{"compound": "La2NAs", "space_group": "P3m1", "method": "BLYP", "unit-cell volume [Å³]": 124.6, "number of formula units Z": 1}
{"compound": "SrTaIr2Al", "space_group": "I-4m2, #119", "method": "LDA", "unit-cell volume [Å³]": 192.5, "number of atoms in the cell": 10, "volume per atom [Å³]": 19.25}